{"compound": "Sn21O6(OH)14Cl16", "space_group": "R32", "method": "r²SCAN", "calculated logarithmic volume derivative of the minimum direct bandgap [eV]": 0.20, "bulk modulus (K) [GPa]": 20.7}